DFT results

When Fe3RhAl4 (P4/mmm) is calculated with DFT (r2SCAN), the unit-cell volume (Z = 1) is 102.4 Å³ and the volume per atom is 12.80 Å³.

We ran r2SCANh on Ca₂YH₇ (Imm2) and found that its unit-cell volume is 222.2 Å³ and its number of formula units Z is 2.

When La₂RhTl₈ (P4/mmm) is calculated with DFT (r2SCAN), the unit cell volume is 296.7 Å³ and the number of formula units Z is 1.

When Ba₂ZrPbO₆ (P4/mmm) is calculated with DFT (r2SCAN), the unit cell volume is 152.8 Å³, the number of formula units Z is 1 and the volume per atom is 15.28 Å³.

We ran hybrid DFT (HSE06) on FrKNaAs (P3̄m1) and found that its volume of the unit cell (8 atoms) is 333.6 Å³ and its volume per atom is 41.70 Å³.

We ran r2SCAN+rVV10 on BiSn₄AsTe₄ (R3̄m) and found that its volume of the conventional unit cell (hexagonal axes) is 919.8 Å³ and its number of formula units Z is 3.

When MgAl₂Se₄ (I4̄) is calculated with r2SCAN+rVV10, the cell volume (14 atoms) is 351.5 Å³.

We ran DFT (PBEsol) on HfTiSe4 (Imma) and found that its volume of the unit cell is 549.9 Å³ and its number of formula units Z is 4.

We ran DFT (r2SCAN) on Ni₆Si₂B (P6̄2m) and found that its cell volume is 90.00 Å³, its number of formula units Z is 1 and its volume per atom is 10.00 Å³.

When GeSi₅ (P2₁/m) is calculated with DFT (r2SCAN), the unit cell volume (Z = 2) is 245.9 Å³ and the volume per atom is 20.50 Å³.

We ran DFT (r2SCAN) on Pr₂Ga₂Ge (Immm) and found that its unit cell volume is 239.5 Å³, its number of formula units Z is 2 and its volume per atom is 23.95 Å³.

When WSnS2Se2 (P-6m2) is calculated with r2SCAN+D3(BJ), the unit-cell volume (6 atoms) is 128.6 Å³.

When HfS₂ (hafnium disulfide) (P6₃/mmc) is calculated with rev-vdW-DF2, the cell volume V (Z = 2) is 131.3 Å³.

When YCoO₃ (yttrium cobaltite) (R3̄c) is calculated with DFT (LDA), the unit cell volume (hexagonal axes, Z = 6) is 290.4 Å³ and the volume per atom is 9.681 Å³.

We ran DFT (r2SCAN) on InSb₂S₄Cl (C2/m) and found that its unit cell volume (Z = 4) is 808.0 Å³.

When Ge₂C (P3̄m1) is calculated with GFN1-xTB (tight binding), the unit cell volume is 100.1 Å³ and the number of formula units Z is 2.